Computed values

Calculations on holes in Rb2SrP2O7 [C2/c, monoclinic] with HSE06 + spin-orbit coupling (remark: The holes are so heavy that they may hop rather than move in bands, which the calculation assumes) yield a Seebeck coefficient at 900 K (doping 1e+18 per cm³) of 824 μV/K, a Seebeck coefficient at 900 K (doping 1e+19 per cm³) of 625 μV/K, a Seebeck coefficient at 900 K (doping 1e+20 per cm³) of 427 μV/K and a Seebeck coefficient at 900 K (doping 1e+21 per cm³) of 228 μV/K.
Calculations on holes in Ag2In2TeS3 [C2, monoclinic] with HSE06 + spin-orbit coupling yield a Seebeck coefficient at 900 K (doping 1e+18 per cm³) of 722 μV/K, a Seebeck coefficient at 900 K (doping 1e+19 per cm³) of 526 μV/K, a Seebeck coefficient at 900 K (doping 1e+20 per cm³) of 334 μV/K and a Seebeck coefficient at 900 K (doping 1e+21 per cm³) of 165 μV/K.
Calculations on electrons in SrSnSi3O9 [P-6c2] with r2SCAN + spin-orbit coupling yield a Seebeck coefficient at 900 K (doping 1e+18 per cm³) of -549 μV/K, a Seebeck coefficient at 900 K (doping 1e+19 per cm³) of -352 μV/K and a Seebeck coefficient at 900 K (doping 1e+20 per cm³) of -170 μV/K.
Calculations on holes in CaTe2 [I4/mcm] with HSE06 + spin-orbit coupling yield a Seebeck coefficient at 900 K (doping 1e+18 per cm³) of 26 μV/K, a Seebeck coefficient at 900 K (doping 1e+19 per cm³) of 246 μV/K and a Seebeck coefficient at 900 K (doping 1e+20 per cm³) of 148 μV/K.
Calculations on holes in SnS2 [R-3m, rhombohedral] with r2SCAN + spin-orbit coupling yield a Seebeck coefficient at 900 K (doping 1e+18 per cm³) of 827 μV/K, a Seebeck coefficient at 900 K (doping 1e+19 per cm³) of 631 μV/K, a Seebeck coefficient at 900 K (doping 1e+20 per cm³) of 433 μV/K and a Seebeck coefficient at 900 K (doping 1e+21 per cm³) of 241 μV/K.
With r2SCAN + spin-orbit coupling, we obtain for electrons in BiAs2S4 [P1] (remark: The undoped crystal's own electrons and holes change the coefficient by 10 μV/K or more up to 10¹⁸ per cm³ at 900 K, and the second set's often at heavier doping and lower temperature too. Those values hang on the gap, and on giving electrons and holes the same relaxation time. r2SCAN usually makes a gap too narrow. HSE06 gives these bands a gap of 1.36 eV) a Seebeck coefficient at 900 K (doping 1e+18 per cm³) of -495 μV/K, a Seebeck coefficient at 900 K (doping 1e+19 per cm³) of -480 μV/K, a Seebeck coefficient at 900 K (doping 1e+20 per cm³) of -287 μV/K and a Seebeck coefficient at 900 K (doping 1e+21 per cm³) of -105 μV/K.
With r2SCAN + spin-orbit coupling, we obtain for holes in 2H-CuAlO2 [P63/mmc, hexagonal] a Seebeck coefficient at 900 K (doping 1e+18 per cm³) of 909 μV/K, a Seebeck coefficient at 900 K (doping 1e+19 per cm³) of 711 μV/K, a Seebeck coefficient at 900 K (doping 1e+20 per cm³) of 512 μV/K and a Seebeck coefficient at 900 K (doping 1e+21 per cm³) of 311 μV/K.
With HSE06 + spin-orbit coupling, we obtain for electrons in pseudobrookite-type Ga2TiO5 a Seebeck coefficient at 900 K (doping 1e+18 per cm³) of -738 μV/K, a Seebeck coefficient at 900 K (doping 1e+19 per cm³) of -541 μV/K, a Seebeck coefficient at 900 K (doping 1e+20 per cm³) of -346 μV/K and a Seebeck coefficient at 900 K (doping 1e+21 per cm³) of -179 μV/K.
Calculations on electrons in CsTeF5 [Pnma, orthorhombic] with r2SCAN + spin-orbit coupling yield a Seebeck coefficient at 900 K (doping 1e+18 per cm³) of -652 μV/K, a Seebeck coefficient at 900 K (doping 1e+19 per cm³) of -454 μV/K, a Seebeck coefficient at 900 K (doping 1e+20 per cm³) of -259 μV/K and a Seebeck coefficient at 900 K (doping 1e+21 per cm³) of -85 μV/K.
With HSE06 + spin-orbit coupling, we obtain for holes in C2H5KN3O4PS [P-1, triclinic] (remark: The holes are so heavy that they may hop rather than move in bands, which the calculation assumes) a Seebeck coefficient at 900 K (doping 1e+18 per cm³) of 822 μV/K, a Seebeck coefficient at 900 K (doping 1e+19 per cm³) of 623 μV/K, a Seebeck coefficient at 900 K (doping 1e+20 per cm³) of 425 μV/K and a Seebeck coefficient at 900 K (doping 1e+21 per cm³) of 224 μV/K.
With r2SCAN + spin-orbit coupling, we obtain for holes in SnSb2Te4 [R-3m, rhombohedral] (remark: The undoped crystal's own electrons and holes change the coefficient by 10 μV/K or more up to 10¹⁸ per cm³ at 300 K, up to 10¹⁹ at 600 K and up to 10²⁰ at 900 K, and the second set's often at heavier doping and lower temperature too. Those values hang on the gap, and on giving electrons and holes the same relaxation time. r2SCAN usually makes a gap too narrow. HSE06 gives these bands a gap of 0.12 eV) a Seebeck coefficient at 900 K (doping 1e+18 per cm³) of 91 μV/K, a Seebeck coefficient at 900 K (doping 1e+19 per cm³) of 132 μV/K, a Seebeck coefficient at 900 K (doping 1e+20 per cm³) of 222 μV/K and a Seebeck coefficient at 900 K (doping 1e+21 per cm³) of 94 μV/K.
With r2SCAN + spin-orbit coupling, we obtain for electrons in C6H4N10S2Zn [C2/c, monoclinic] (remark: The undoped crystal's own electrons and holes change the coefficient by 10 μV/K or more up to 10¹⁸ per cm³ at 900 K, and the second set's often at heavier doping and lower temperature too. Those values hang on the gap, and on giving electrons and holes the same relaxation time. r2SCAN usually makes a gap too narrow. HSE06 gives these bands a gap of 2.39 eV) a Seebeck coefficient at 900 K (doping 1e+18 per cm³) of -712 μV/K, a Seebeck coefficient at 900 K (doping 1e+19 per cm³) of -528 μV/K, a Seebeck coefficient at 900 K (doping 1e+20 per cm³) of -329 μV/K and a Seebeck coefficient at 900 K (doping 1e+21 per cm³) of -125 μV/K.
Calculations on holes in BaMgSnSb2 [Cmc21, orthorhombic] with r2SCAN + spin-orbit coupling (remark: The undoped crystal's own electrons and holes change the coefficient by 10 μV/K or more up to 10²¹ per cm³ at 300 K, up to 10²¹ at 600 K and up to 10²¹ at 900 K, and the second set's often at heavier doping and lower temperature too. Those values, of which some even have their sign reversed, hang on the overlap, and on giving electrons and holes the same relaxation time. r2SCAN can close a real gap. HSE06 gives these bands no gap) yield a Seebeck coefficient at 900 K (doping 1e+18 per cm³) of -19 μV/K, a Seebeck coefficient at 900 K (doping 1e+19 per cm³) of -19 μV/K, a Seebeck coefficient at 900 K (doping 1e+20 per cm³) of -14 μV/K and a Seebeck coefficient at 900 K (doping 1e+21 per cm³) of 37 μV/K.
With r2SCAN + spin-orbit coupling, we obtain for holes in Zn2SiO4-II (remark: The holes are so heavy that they may hop rather than move in bands, which the calculation assumes) a Seebeck coefficient at 900 K (doping 1e+18 per cm³) of 884 μV/K, a Seebeck coefficient at 900 K (doping 1e+19 per cm³) of 686 μV/K, a Seebeck coefficient at 900 K (doping 1e+20 per cm³) of 488 μV/K and a Seebeck coefficient at 900 K (doping 1e+21 per cm³) of 289 μV/K.
Calculations on electrons in Sr3SeS2 [P-3m1, trigonal] with r2SCAN + spin-orbit coupling yield a Seebeck coefficient at 900 K (doping 1e+18 per cm³) of -638 μV/K, a Seebeck coefficient at 900 K (doping 1e+19 per cm³) of -440 μV/K, a Seebeck coefficient at 900 K (doping 1e+20 per cm³) of -247 μV/K and a Seebeck coefficient at 900 K (doping 1e+21 per cm³) of -86 μV/K.
Calculations on electrons in La2BiN [P4/nmm] with r2SCAN + spin-orbit coupling (remark: The undoped crystal's own electrons and holes change the coefficient by 10 μV/K or more up to 10²⁰ per cm³ at 300 K, up to 10²⁰ at 600 K and up to 10²⁰ at 900 K, and the second set's often at heavier doping and lower temperature too. Those values, of which some even have their sign reversed, hang on the overlap, and on giving electrons and holes the same relaxation time. r2SCAN can close a real gap) yield a Seebeck coefficient at 900 K (doping 1e+18 per cm³) of 1 μV/K, a Seebeck coefficient at 900 K (doping 1e+19 per cm³) of -1 μV/K, a Seebeck coefficient at 900 K (doping 1e+20 per cm³) of -19 μV/K and a Seebeck coefficient at 900 K (doping 1e+21 per cm³) of -66 μV/K.
With HSE06 + spin-orbit coupling, we obtain for holes in MgCdSe2 [Cm, monoclinic] a Seebeck coefficient at 900 K (doping 1e+18 per cm³) of 702 μV/K, a Seebeck coefficient at 900 K (doping 1e+19 per cm³) of 504 μV/K, a Seebeck coefficient at 900 K (doping 1e+20 per cm³) of 309 μV/K and a Seebeck coefficient at 900 K (doping 1e+21 per cm³) of 136 μV/K.
With HSE06 + spin-orbit coupling, we obtain for holes in Sb4Se3S3 [Pmc21] a Seebeck coefficient at 900 K (doping 1e+18 per cm³) of 719 μV/K, a Seebeck coefficient at 900 K (doping 1e+19 per cm³) of 528 μV/K, a Seebeck coefficient at 900 K (doping 1e+20 per cm³) of 331 μV/K and a Seebeck coefficient at 900 K (doping 1e+21 per cm³) of 146 μV/K.
With HSE06 + spin-orbit coupling, we obtain for electrons in Ca5Mo2N7 [P-1, triclinic] a Seebeck coefficient at 900 K (doping 1e+18 per cm³) of -756 μV/K, a Seebeck coefficient at 900 K (doping 1e+19 per cm³) of -558 μV/K, a Seebeck coefficient at 900 K (doping 1e+20 per cm³) of -360 μV/K and a Seebeck coefficient at 900 K (doping 1e+21 per cm³) of -164 μV/K.
Calculations on electrons in La2Si2O7 [P1, triclinic] with r2SCAN + spin-orbit coupling (remark: The electrons are so heavy that they may hop rather than move in bands, which the calculation assumes) yield a Seebeck coefficient at 900 K (doping 1e+18 per cm³) of -800 μV/K, a Seebeck coefficient at 900 K (doping 1e+19 per cm³) of -602 μV/K, a Seebeck coefficient at 900 K (doping 1e+20 per cm³) of -404 μV/K and a Seebeck coefficient at 900 K (doping 1e+21 per cm³) of -204 μV/K.
Calculations on holes in Sr5CaSe6 [C2/m] with HSE06 + spin-orbit coupling yield a Seebeck coefficient at 900 K (doping 1e+18 per cm³) of 648 μV/K, a Seebeck coefficient at 900 K (doping 1e+19 per cm³) of 450 μV/K, a Seebeck coefficient at 900 K (doping 1e+20 per cm³) of 258 μV/K and a Seebeck coefficient at 900 K (doping 1e+21 per cm³) of 107 μV/K.
With HSE06 + spin-orbit coupling, we obtain for holes in RhSbS [P213, cubic] a Seebeck coefficient at 900 K (doping 1e+18 per cm³) of 701 μV/K, a Seebeck coefficient at 900 K (doping 1e+19 per cm³) of 505 μV/K, a Seebeck coefficient at 900 K (doping 1e+20 per cm³) of 310 μV/K and a Seebeck coefficient at 900 K (doping 1e+21 per cm³) of 136 μV/K.
Calculations on holes in AgBiZrS4 [Imma, orthorhombic] with HSE06 + spin-orbit coupling yield a Seebeck coefficient at 900 K (doping 1e+18 per cm³) of 659 μV/K, a Seebeck coefficient at 900 K (doping 1e+19 per cm³) of 462 μV/K, a Seebeck coefficient at 900 K (doping 1e+20 per cm³) of 268 μV/K and a Seebeck coefficient at 900 K (doping 1e+21 per cm³) of 92 μV/K.
With r2SCAN + spin-orbit coupling, we obtain for electrons in TaRhSi [Pnma, orthorhombic] (remark: The undoped crystal's own electrons and holes change the coefficient by 10 μV/K or more up to 10²¹ per cm³ at 300 K, up to 10²¹ at 600 K and up to 10²¹ at 900 K, and the second set's often at heavier doping and lower temperature too. Those values, of which some even have their sign reversed, hang on the overlap, and on giving electrons and holes the same relaxation time. HSE06 gives these bands no gap) a Seebeck coefficient at 900 K (doping 1e+18 per cm³) of 1 μV/K, a Seebeck coefficient at 900 K (doping 1e+19 per cm³) of 1 μV/K, a Seebeck coefficient at 900 K (doping 1e+20 per cm³) of 0 μV/K and a Seebeck coefficient at 900 K (doping 1e+21 per cm³) of -16 μV/K.